Computed values

Formula & Space group & Case & Functional & Remark & Result \\
\hline
ordered Sb$_{2}$Te$_{1.5}$Se$_{1.5}$ & Cm, No. 8 & 121Sb Mössbauer effect & r²SCAN+rVV10 & - & average Mössbauer isomer shift (IS) referenced to InSb -6.67 mm/s \\
ordered In$_{0.5}$Al$_{0.5}$P & Pna2$_{1}$, No. 33 & - & r²SCAN+rVV10 & - & theoretical density 3.72 g/cm3; formation energy with respect to competing phases 2 meV atom⁻¹; cohesion energy 3.91 eV atom⁻¹ \\
Sc$_{4}$In$_{3}$ & R$\bar{3}$, No. 148 & - & r2SCAN meta-GGA & metallic, and in good metals electrons carry most of the heat & B/G ratio 2.26; longitudinal sound velocity 4.53 km/s; shear wave velocity 2.39 km/s; mean sound velocity v$_{m}$ 2.67 km/s; Debye temperature θ$_{D}$ 281 K; κ$_{L}$,min 0.65 W/mK \\
MgCu2-type BaRh$_{2}$ & - & (100) facet & r2SCAN meta-GGA & - & E$_{surf}$ 1.0 J m⁻² \\
ZrPt$_{2}$Zn & Fm$\bar{3}$m, No. 225 & - & HSEsol & - & calculated bandgap energy 0.0 eV \\
TaPt$_{3}$ & Pmmn, No. 59 & at 300 K & r2SCAN meta-GGA & - & median heat-carrier MFP 12 nm; κ-weighted median phonon speed 1.6 km/s; median phonon lifetime (heat-carrying modes) 9.8 ps \\
Y$_{2}$Mn$_{4}$Co$_{3}$C$_{3}$ & C2/c, No. 15 & - & r2SCAN meta-GGA & - & C 2p orbital occupancy per atom 3.3; occupied C 2p band center relative to the Fermi level -4.28 eV \\
KAuS & Cmcm & electrons & r²SCAN + SOC & - & Seebeck coefficient at 600 K and a carrier concentration of 1e+18 cm⁻³ -537 μV K⁻¹; Seebeck coefficient at 600 K and a carrier concentration of 1e+19 cm⁻³ -340 μV K⁻¹; Seebeck coefficient at 600 K and a carrier concentration of 1e+20 cm⁻³ -156 μV K⁻¹; Seebeck coefficient at 600 K and a carrier concentration of 1e+21 cm⁻³ -68 μV K⁻¹ \\